Computed values

Within r2SCAN+rVV10, Cd17Ge2Te17 in Pmm2 is found to have a total spin moment of 0.00 μB per formula unit.
Fe2GeS4 in I-42m was studied in PBEsol, where its total spin moment equals 0.00 μB per formula unit.
YNiAs in F-43m was studied in r2SCAN, where its magnetic moment equals 0.00 μB per formula unit.
Within r2SCAN, Ga24InNb7 in P4/mmm is found to have a magnetic moment per formula unit of 0.00 μB.